Computed values

- triclinic BaGa2S6Si in P1: r2SCAN (remark: signs depend on the cell's orientation) second-harmonic generation coefficient d11 11.9 pm/V, second-harmonic generation coefficient d23 -9.33 pm/V, second-harmonic generation coefficient d33 7.78 pm/V, second-harmonic generation coefficient d12 -7.17 pm/V, second-harmonic generation coefficient d16 7.10 pm/V, second-harmonic generation coefficient d22 6.56 pm/V
- monoclinic Nb3O13Sb3 in Cm: r2SCAN (remark: signs depend on the cell's orientation) second-harmonic generation coefficient d11 6.33 pm/V, second-harmonic generation coefficient d13 4.85 pm/V, second-harmonic generation coefficient d12 4.23 pm/V, second-harmonic generation coefficient d33 -3.12 pm/V, second-harmonic generation coefficient d32 -1.77 pm/V, second-harmonic generation coefficient d31 1.55 pm/V
- Na4Al3Si3O12Cl in P-43n: r2SCAN (remark: signs depend on the cell's orientation) second-harmonic generation coefficient d14 0.30 pm/V
- trigonal F6Na2Ti in P321: r2SCAN (remark: signs depend on the cell's orientation) second-harmonic generation coefficient d11 0.02 pm/V
- orthorhombic PPbRbS4 in P212121: r2SCAN (remark: signs depend on the cell's orientation) second-harmonic generation coefficient d14 0.69 pm/V
- triclinic P2PtSi3 in P1: r2SCAN (remark: signs depend on the cell's orientation) second-harmonic generation coefficient d16 -72.9 pm/V, second-harmonic generation coefficient d12 -35.5 pm/V, second-harmonic generation coefficient d14 32.2 pm/V, second-harmonic generation coefficient d32 15.6 pm/V, second-harmonic generation coefficient d11 14.8 pm/V, second-harmonic generation coefficient d33 -10.4 pm/V
- triclinic In2SSe3Zn in P1: r2SCAN (remark: signs depend on the cell's orientation) second-harmonic generation coefficient d14 33.3 pm/V, second-harmonic generation coefficient d13 -2.59 pm/V, second-harmonic generation coefficient d32 -2.59 pm/V, second-harmonic generation coefficient d12 2.23 pm/V, second-harmonic generation coefficient d23 1.51 pm/V, second-harmonic generation coefficient d31 -1.50 pm/V
- ZnCN2 in I-42d: r2SCAN (remark: signs depend on the cell's orientation) second-harmonic generation coefficient d14 -0.25 pm/V
- gamma-InSe in R3m: r2SCAN (remark: signs depend on the cell's orientation) second-harmonic generation coefficient d22 38.6 pm/V, second-harmonic generation coefficient d33 12.9 pm/V, second-harmonic generation coefficient d31 0.30 pm/V
- monoclinic ordered CdSiAs0.5P1.5 in C2: r2SCAN (remark: signs depend on the cell's orientation) second-harmonic generation coefficient d23 70.9 pm/V, second-harmonic generation coefficient d16 -67.2 pm/V, second-harmonic generation coefficient d14 50.4 pm/V, second-harmonic generation coefficient d22 1.20 pm/V
- orthorhombic KP in P212121: r2SCAN (remark: signs depend on the cell's orientation) second-harmonic generation coefficient d14 -3.19 pm/V
- monoclinic Ag3F7Sn in Cm: r2SCAN (remark: signs depend on the cell's orientation) second-harmonic generation coefficient d11 -4.85 pm/V, second-harmonic generation coefficient d31 3.34 pm/V, second-harmonic generation coefficient d33 -1.87 pm/V, second-harmonic generation coefficient d13 1.25 pm/V, second-harmonic generation coefficient d12 -1.23 pm/V, second-harmonic generation coefficient d32 1.19 pm/V
- LaIn(AsO4)2 in I-4: r2SCAN (remark: signs depend on the cell's orientation) second-harmonic generation coefficient d31 -0.35 pm/V, second-harmonic generation coefficient d14 -0.19 pm/V
- trigonal ordered BaSr1.5Ca0.5MgSi2O8 in P3m1: r2SCAN (remark: signs depend on the cell's orientation) second-harmonic generation coefficient d22 -0.07 pm/V, second-harmonic generation coefficient d31 -0.05 pm/V, second-harmonic generation coefficient d33 -0.04 pm/V
- Mg2Mo3O8 in P63mc: r2SCAN (remark: signs depend on the cell's orientation) second-harmonic generation coefficient d33 -28.0 pm/V, second-harmonic generation coefficient d31 11.8 pm/V
- orthorhombic CuCNH2S2 in P212121: r2SCAN (remark: signs depend on the cell's orientation) second-harmonic generation coefficient d14 -0.69 pm/V
- orthorhombic GeO in Pmn21: r2SCAN (remark: signs depend on the cell's orientation) second-harmonic generation coefficient d33 25.2 pm/V, second-harmonic generation coefficient d32 20.6 pm/V, second-harmonic generation coefficient d31 -5.83 pm/V
- trigonal K2O6S2 in P321: r2SCAN (remark: signs depend on the cell's orientation) second-harmonic generation coefficient d11 -0.07 pm/V
- triclinic Ag2S3SeSnSr in P1: r2SCAN (remark: signs depend on the cell's orientation) second-harmonic generation coefficient d23 8.63 pm/V, second-harmonic generation coefficient d12 3.40 pm/V, second-harmonic generation coefficient d11 -2.87 pm/V, second-harmonic generation coefficient d22 -2.54 pm/V, second-harmonic generation coefficient d14 -2.42 pm/V, second-harmonic generation coefficient d33 1.82 pm/V
- rhombohedral Al2O7Sb2Sr in R32: r2SCAN (remark: signs depend on the cell's orientation) second-harmonic generation coefficient d11 -2.51 pm/V